Calculated properties

Compound; Symmetry; Functional; Remark; Result
RhTlF4; C2/c, #15; r2SCAN meta-GGA; -; total magnetic moment 0.00 μB/formula unit
Mn2CrSe6; C2/m; mBEEF; -; magnetic moment per formula unit 8.22 μB
CaY2Ag2S5; Cm; DFT (PBEsol); -; total spin moment per formula unit 0.00 μB
NaBeSiF7; R3; r2SCAN meta-GGA; -; total spin moment 0.00 μB per formula unit
ZnNi4O5; C2/m; r2SCAN+U; -; total spin moment 0.00 μB per formula unit
Fe3Ni2Cu; C2; HSEsol; another spin order may be lower; total magnetic moment 10.89 μB/formula unit
FeNiK2O4; I-4, #82; r2SCAN+U; -; total magnetic moment per formula unit 2.0 μB
OsPTe; P2_1/c, #14; r2SCAN meta-GGA; -; net magnetic moment 0.00 μB/formula unit
CoCu2Ba2O2Se2; I4/mmm, #139; r2SCAN meta-GGA; "doubtful: the cells may be in different spin or electronic states, so their differences needn't come from the stated change; another spin order may be lower"; total spin moment per formula unit 2.74 μB
Ni3CoN; R3m; DFT (PBE); -; net moment 0.33 μB per formula unit
Eu4GeSTe4; I4mm, #107; HSE06 hybrid DFT; another spin order may be lower; total spin moment 28.0 μB per formula unit
RbAg2VS4; I-42m; r2SCAN+rVV10; -; magnetic moment 0.00 μB/formula unit